First-principles data

compound	space group	method	result
Rh2KSb2	I4/mmm	r2SCAN	volume of the conventional unit cell 252.3 Å³; number of formula units Z 2
Nb2Ru5Co	Pmmm	PBEsol	cell volume 110.7 Å³; number of atoms in the cell 8; volume per atom 13.84 Å³
MgSr2F6	I4/mmm	r2SCAN	volume of the conventional unit cell (Z = 2) 238.9 Å³
Heusler AlCu2Ti	-	LDA	cell volume V (16 atoms) 205.2 Å³
Pb4MgS4Se	Imm2	PBEsol	unit-cell volume (20 atoms) 495.2 Å³
TiCaO3	R-3	r2SCAN	unit-cell volume (hexagonal axes) 363.0 Å³; number of atoms in the cell 30
FeZnP2O7	P1	PBEsol	volume of the unit cell (Z = 1) 123.6 Å³
MoKCs2Br4Cl2	I4/mmm	MACE-MPA-0+D3(BJ) (machine-learned potential)	unit-cell volume (Z = 2) 705.3 Å³